DFT results

When Al$_3$RhIr$_2$Zr$_3$ (#189) is calculated with GGA-PBEsol, the conventional cell volume (Z = 1) is 152.5 Å³ and the volume per atom is 16.94 Å³. When MnC2O6 (No. 14) is calculated with PBE+D3(BJ), the conventional cell volume (18 atoms) is 252.5 Å³. We ran GGA-PBE on IrSc$_3$C$_4$ (#71) and found that its conventional cell volume (Z = 2) is 187.7 Å³. When GdKCs$_4$O$_4$ (#146) is calculated with GGA-PBE, the conventional cell volume (hexagonal axes, 30 atoms) is 933.6 Å³. When HfAl$_2$PbO$_6$ (#123) is calculated with GGA-PBEsol, the conventional cell volume is 100.7 Å³, the number of formula units Z is 1 and the volume per atom is 10.07 Å³. When ordered Na$_{0.5}$Li$_{0.5}$TaO$_3$ (#25) is calculated with GGA-PBEsol, the conventional cell volume (10 atoms) is 123.4 Å³. When SnNiCu$_2$ (#11) is calculated with SevenNet-0 (machine-learned potential), the conventional cell volume is 110.1 Å³ and the number of atoms in the cell is 8. When ordered Ga$_{0.4}$Al$_{0.6}$As$_{0.4}$Sb$_{0.6}$ (#160) is calculated with GGA-PBEsol, the conventional cell volume (hexagonal axes, 30 atoms) is 793.8 Å³. We ran WC on barium carbonate (BaCO$_3$) (#155) and found that its conventional cell volume (hexagonal axes, 15 atoms) is 253.5 Å³. When AlRh$_4$Zr$_2$Sb (#166) is calculated with GGA-PBEsol, the conventional cell volume (hexagonal axes) is 389.0 Å³ and the number of formula units Z is 3. We ran r²SCAN on AlPt$_5$Sc (#123) and found that its conventional cell volume is 112.1 Å³ and its number of atoms in the cell is 7. When Sb$_6$Se$_2$Te$_7$ (#12) is calculated with r²SCAN+D3(BJ), the conventional cell volume (30 atoms) is 946.9 Å³. When AlMn$_2$Li$_2$P$_3$ (#44) is calculated with r²SCAN+rVV10, the conventional cell volume (Z = 2) is 275.2 Å³. When MoWS$_3$O (#38) is calculated with r²SCAN, the conventional cell volume (12 atoms) is 195.8 Å³ and the volume per atom is 16.32 Å³. We ran rVV10 on SnFe$_3$Te$_2$ (#194) and found that its conventional cell volume (12 atoms) is 259.8 Å³. We ran r²SCAN+U on ZnFeRhO4 (Imma) and found that its conventional cell volume (Z = 4) is 304.1 Å³ and its volume per atom is 10.86 Å³.